We ran r²SCAN+rVV10 on the 189Os Mössbauer spectrum of OsCl2F2 (Cmmm) and found that its Os IS (vs. 189Ir source) is 0.74 mm/s.

We ran r2SCAN meta-GGA on Ag₂Nb (#71) and found that its heat of formation is 0.31 eV/atom.